DFT results

Bi$_{12}$NiO$_{20}$ [C2] was studied in r²SCAN+U, where its field gradient Vzz (Ni) equals -4.21 ×10²¹ V/m², its field gradient's asymmetry (Ni) equals 0.79, its quadrupole coupling size (Ni) equals 16.5 MHz and its highest NQR line (Ni) equals 9.07 MHz.
Within r2SCAN, MnCrN2 [P63/mmc] is found to have a field gradient Vzz (Mn) of -3.09 ×10²¹ V/m², a field gradient's asymmetry (Mn) of 0.15, a quadrupole coupling size (Mn) of 24.6 MHz, a highest NQR line (Mn) of 7.35 MHz, a field gradient Vzz (Cr) of 1.27 ×10²¹ V/m² and a field gradient's asymmetry (Cr) of 0.70.
scheelite-type yttrium orthovanadate was studied in r2SCAN, where its field gradient Vzz (O) equals 3.09 ×10²¹ V/m², its field gradient's asymmetry (O) equals 0.58, its quadrupole coupling size (O) equals 1.92 MHz and its highest NQR line (O) equals 0.543 MHz.
Within r²SCAN+rVV10, Rb$_3$AcPu$_2$Te$_6$ [C2/m] is found to have a field gradient Vzz (Ac) of 8.03 ×10²¹ V/m² and a field gradient's asymmetry (Ac) of 0.04.